Computed values

PtRb5O2Se in #123 was studied in r2SCAN+rVV10, where its minimum Pt–O interatomic distance equals 1.93 Å, its minimum Rb–O interatomic distance equals 2.69 Å and its minimum Rb–Se interatomic distance equals 3.67 Å. Within DFT-PBEsol, Na2PdH6 in Fm-3m is found to have a wavenumber of the lowest-lying optical phonon at the Brillouin zone centre (negative if imaginary) of 145.7 cm⁻¹, a mean electronic dielectric constant ε∞ of 3.636, a zero-frequency electronic refractive index (directional average) of 1.907 and an optical birefringence (extraordinary minus ordinary) of 0.000. Within DFT-r2SCAN, Ta2SrO6 in #62 is found to have a mean Bader effective charge QB of Sr of 1.67 e, a mean Bader effective charge QB of Ta of 3.03 e and a mean Bader effective charge QB of O of -1.29 e. O-site F (F_O) in ZnCdMg2O4 in #121 (defect formation energy minimized over growth conditions) was studied in r2SCAN with HSE06 band edges, where its E_f(q = +1, EF = E_VBM) equals -1.77 eV and its E_f(q = 0, EF = E_VBM) equals 1.15 eV. Within DFT-r2SCAN, Co4NbSc3 in #139 is found to have a mean Bader effective charge QB of Sc of 1.46 e, a mean Bader effective charge QB of Nb of 0.80 e and a mean Bader effective charge QB of Co of -1.29 e. ZrCs2Sb2 in #72 was studied in r2SCAN+rVV10, where its calculated energy band gap equals 0.56 eV. Al12Mg16P in #160 was studied in DFT-r2SCAN, where its formation energy from the elements equals 0.00 eV per atom. Within r2SCAN+rVV10 with HSE06 band edges, an Ag-on-In antisite defect (Ag_In) in GaInAg2Se4 in #82 (defect formation energy minimized over growth conditions) (remark: further charges may be stable) is found to have an E_f(q = -1, EF = E_VBM) of 1.55 eV and an E_f(q = -2, EF = E_VBM) of 2.52 eV. Within DFT-PBEsol, Ru2BC3 in Fmm2 is found to have a mass density of 7.936 g cm⁻³, an avg. NN distance rNN of 1.727 Å, a lattice constant a of 5.253 Å, a length of lattice vector b of 9.300 Å, a c of 8.532 Å and an average nearest-neighbor distance around B (CN = 3) of 1.587 Å. Within r2SCAN+rVV10, Rb2NaOBr in P4/mmm is found to have a Na NQCC (absolute value) of 14.7 MHz, a highest Na NQR frequency of 7.36 MHz, an EFG Vzz (O) of 2.89 ×10²¹ V/m², a (Vxx − Vyy)/Vzz at the O site of 0.00, an O NQCC (absolute value) of 1.79 MHz and a highest O NQR frequency of 0.536 MHz. A self-trapped electron in Ba2ZrTiO6 in Fm-3m was studied in DFT-r2SCAN, where its trapping energy equals 0.10 eV, its energy level below the conduction band minimum equals 0.98 eV and its structural distortion energy ΔE_dist equals 0.88 eV. CdSr2SbP in #36 was studied in r2SCAN+rVV10, where its n(Cd 4d) per atom summed over filled states equals 10, its VBM-referenced center of mass of the occupied Cd 4d partial DOS equals -8.95 eV, its n(Sb 5s) per atom summed over filled states equals 1.8, its VBM-referenced center of mass of the occupied Sb 5s partial DOS equals -8.69 eV, its n(Sb 5p) per atom summed over filled states equals 4.8 and its VBM-referenced center of mass of the occupied Sb 5p partial DOS equals -1.64 eV. Mn3Th2Si in #166 was studied in DFT-r2SCAN, where its mass density equals 9.24 g cm⁻³, its E_compound − E_competing phases equals 104 meV per atom, its energy of cohesion equals 4.57 eV per atom and its N(EF) equals 0.87 per eV per atom. Within DFT-r2SCAN, Ag4LaCa in #216 is found to have a volume-specific absorption cross-section σ_abs/V of a small sphere in H₂O (400–700 nm) of 33 μm²/μm³ and a volume-specific absorption cross-section σ_abs/V of a small sphere in H₂O (700–1350 nm) of 5.4 μm²/μm³. Within DFT (LDA), In2LiPtTi2 in #187 is found to have a formation energy from the elements of -0.38 eV per atom. Zn3Pd5 in #65 (biaxially strained by +3% in the (010) plane) was studied in DFT-PBEsol, where its density of states within about 0.2 eV of the Fermi energy equals 0.401 states/eV per atom, its total energy per atom referenced to zero strain equals 14.40 meV per atom and its avg. in-plane stress (+ = tension) equals 5.175 GPa. Within DFT-r2SCAN, Zr3RhS in Cmcm is found to have a mean Bader effective charge QB of Zr of 1.36 e, a mean Bader effective charge QB of Rh of -2.36 e and a mean Bader effective charge QB of S of -1.71 e. CaNi2(PO4)2 in C2/c was studied in r2SCAN+U, where its electron DOS mass mde equals 22 m₀, its conduction-band effective DOS at 300 K equals 2.5e+21 cm⁻³, its E(next same-spin CB) − E(lowest CB) equals 0.00 eV, its effective mass of holes equals 9.0 m₀, its effective hole mass for density of states calculations equals 6.2 m₀ and its NV (300 K) equals 3.9e+20 cm⁻³. Within r2SCAN + spin-orbit coupling, In3CrTi4 in #123 is found to have a magnetocrystalline anisotropy energy per unit volume of -0.044 MJ/m³ and a magnetocrystalline anisotropy energy of -0.013 meV per magnetic atom. Within r2SCAN+rVV10, Sb2Se in #35 is found to have an imaginary part of the interband dielectric function at 3 eV of 13 and an imaginary part of the interband dielectric function at 5 eV of 4.1. CsMo3Se3 in P63/m was studied in r2SCAN + spin-orbit coupling (remark: The undoped crystal's own electrons and holes change the coefficient by 10 μV/K or more up to 10²⁰ per cm³ at 300 K, up to 10²⁰ at 600 K and up to 10²⁰ at 900 K, and the second set's often at heavier doping and lower temperature too. Those values, of which some even have their sign reversed, hang on the gap, and on giving electrons and holes the same relaxation time. r2SCAN usually makes a gap too narrow. HSE06 gives these bands a gap of 0.02 eV), where its undoped a-axis Seebeck coefficient at 300 K equals 8 uV/K, its undoped a-axis Seebeck coefficient at 600 K equals -240 uV/K, its undoped a-axis Seebeck coefficient at 900 K equals -270 uV/K, its thermopower S (undoped, c direction, 300 K) equals -1 uV/K, its thermopower S (undoped, c direction, 600 K) equals -2 uV/K and its thermopower S (undoped, c direction, 900 K) equals -7 uV/K. Within DFT-r2SCAN, Sc2SiAs(0 1 0) in #63 is found to have an E_surf of 0.80 J/m². Within r2SCAN+rVV10, a stack of two HfNCl monolayers is found to have an interlayer separation energy of 0.248 J/m², a shear stiffness of 11.3 GPa/nm and an interlayer distance between facing atomic planes of 3.02 Å. Within DFT-HSE06, Ge2BiSbSe5 in #8 (uniaxially strained by +1% along [100], zero transverse strain) is found to have a calculated energy band gap of 0.43 eV. Within r2SCAN + spin-orbit coupling, rhombohedral Al4C3 is found to have a spin-splitting energy ΔE (VB) of 0.00 meV, a VB spin-splitting coefficient α of 0.00 eV Å, a SOC-induced conduction-band spin splitting of 0.00 meV and a k-linear conduction-band spin-splitting coefficient of 0.00 eV Å. VLa3PbO8 in #63 was studied in DFT-r2SCAN, where its hole effective mass along the a axis equals 2.0 m₀, its effective mass of holes in the c direction equals 7.2 m₀ and its effective mass of holes in the b direction equals 10 m₀. Gd3CuSiS7 in P63 was studied in DFT-r2SCAN, where its Gd RMS displacement per axis at 298 K equals 0.085 Å, its Cu RMS displacement per axis at 298 K equals 0.104 Å, its Si RMS displacement per axis at 298 K equals 0.079 Å and its S RMS displacement per axis at 298 K equals 0.086 Å. Within DFT-r2SCAN, Ga3Pd2Ba in #63 is found to have a Pd NQCC (absolute value) of 66.8 MHz and a highest Pd NQR frequency of 18.9 MHz. A neutral vacancy on the O sublattice (V_O) (site 1 of 3) in langasite Ba3Fe3Si2TaO14 (supercell of 46 atoms) was studied in PBEsol+DMFT (remark: not the ground state), where its largest long-lived d-shell local moment in the paramagnetic state equals 4.695 Bohr magnetons and its largest equal-time local magnetic moment of any d shell equals 4.724 Bohr magnetons. Within DFT-r2SCAN, Ni6MgSi4 in #187 is found to have a shear modulus G of 55.6 GPa, an elastic modulus (E) of 151 GPa, a transverse contraction ratio of 0.36, a mass density of 6.13 g cm⁻³, a bulk modulus of 180 GPa and an AU of 0.07. Al6TaV in #123 was studied in PBEsol+DMFT, where its largest long-lived d-shell local moment in the paramagnetic state equals 0.148 Bohr magnetons, its largest equal-time local magnetic moment of any d shell equals 1.836 Bohr magnetons and its quasiparticle mass enhancement factor m*/mb equals 1.149. Cu2O3(0 1 0) in #43 (slab thickness = 8.9 Å) was studied in r2SCAN+D3(BJ), where its E_surf equals 1.62 J/m².